{"compound": "KLiZrO3", "space_group": "Cmcm", "method": "r2SCAN", "energy above the hull (EAH) [meV/atom]": 18, "atomisation energy per atom [eV atom⁻¹]": 5.58, "crystal density [g/cm3]": 3.78}
{"compound": "KRbPdO2", "space_group": "C2/m", "method": "r2SCAN", "lowest zone-center optical phonon frequency (negative if imaginary) [cm⁻¹]": 76.63}
{"compound": "SbSiTe3", "space_group": "R-3", "system": "at 300 K", "method": "r2SCAN+rVV10", "κ-weighted median phonon group velocity for transport along the least conductive direction [km s⁻¹]": 0.94, "τ_median of heat carriers along the axis of smallest κ [ps]": 47}
{"compound": "SrWN3", "space_group": "P1", "system": "at 300 kelvin", "method": "r2SCAN", "lattice thermal conductivity (kL) [W/m·K]": 6.9, "isotopically pure lattice thermal conductivity [W/m·K]": 7.0, "lattice contribution to the thermal conductivity with 100 nm grains [W/m·K]": 4.7, "phonon thermal diffusivity Dph [mm²/s]": 3.2, "volumetric heat capacity at constant volume [MJ/(m³ K)]": 2.15, "anharmonic phonon line width in % of frequency (heat-capacity-weighted average)": 1.4}
{"compound": "Cu(NH3)5F2·NH3", "space_group": "P21", "method": "r2SCAN+rVV10", "spacing between the uppermost valence band and the next one of like spin [eV]": 0.21}
{"compound": "C2/m NbAs2(001) on Pmn21 Ag3PS4(010)", "method": "r2SCAN+rVV10 with HSE06 band edges", "remark": "this method failed a lab check: a barrier's change between two metals on one substrate", "electron Schottky barrier [eV]": 0.916, "hole Schottky barrier [eV]": 1.38}
{"compound": "Cu3NbSe2S2", "space_group": "Cmm2", "method": "r2SCAN", "me* (DOS) [mₑ]": 2.0, "CB effective density of states at 300 K [per cm³]": 7.4e+19, "gap to the next-higher conduction band [eV]": 0.50, "effective mass of a hole (m*h) [mₑ]": 0.90, "valence-band density-of-states effective mass [mₑ]": 1.2, "effective DOS Nv (T = 300 K) [per cm³]": 3.3e+19}
{"compound": "Sc6Ni5Al", "space_group": "Cmmm", "method": "r2SCAN", "reflectance (λ = 450 nm) [%]": 42, "reflectance (λ = 550 nm) [%]": 37, "reflectance (λ = 633 nm) [%]": 37, "reflectance (λ = 650 nm) [%]": 37}